Simulation summary

| Formula | Symmetry | Functional | Result |
|---|---|---|---|
| SrHfO3 | #160 | PBEsol | volume of the conventional unit cell (hexagonal axes, 15 atoms) 208.0 Å³ |
| BaCdOS | #160 | SevenNet-l3i5+D3(BJ) (machine-learned potential) | cell volume V (hexagonal axes) 255.9 Å³; number of formula units Z 3 |
| YLuNi2Sb2 | #115 | r2SCAN+rVV10 | unit-cell volume 122.3 Å³; number of formula units Z 1 |
| SrAu3In3 | Pmmn | r2SCAN | unit cell volume 328.3 Å³; number of atoms in the cell 14 |
| Fr2PdF5 | #123 | PBEsol | unit cell volume 180.6 Å³; number of atoms in the cell 8 |
| Pb2FeTaO6 | Fm-3m | r2SCAN | unit cell volume 512.1 Å³; number of formula units Z 4; volume per atom 12.80 Å³ |
| TaP | I41md | r2SCAN | cell volume V (Z = 4) 125.8 Å³ |
| Mo6Sn2O | #225 | SG4 | cell volume V 548.9 Å³; number of formula units Z 4 |
| Ag3VO4 | C2/c | PBE+U | unit cell volume 492.8 Å³; number of atoms in the cell 32; volume per atom 15.40 Å³ |
| Ca2Sb2O7 | #12 | SevenNet-0 (machine-learned potential) | unit cell volume 368.7 Å³; number of atoms in the cell 22 |
| AgAlTi2O6 | C2/m | r2SCAN | volume of the unit cell 499.2 Å³; number of atoms in the cell 40 |
| Ba2BiGaO6 | #225 | r2SCAN | cell volume V 556.4 Å³; number of atoms in the cell 40 |
| Zr2Mn5Sn3 | #31 | r2SCAN | unit cell volume 380.0 Å³; number of atoms in the cell 20; volume per atom 19.00 Å³ |
| Ag4Al3 | #71 | PBEsol | volume of the unit cell (Z = 2) 224.9 Å³ |
| PtCu6Al7 | #10 | r2SCAN+rVV10 | volume of the conventional unit cell 183.1 Å³; number of formula units Z 1; volume per atom 13.08 Å³ |
| V3Mn2Al | P4/mmm | r2SCAN+rVV10 | unit cell volume (Z = 1) 74.09 Å³; volume per atom 12.35 Å³ |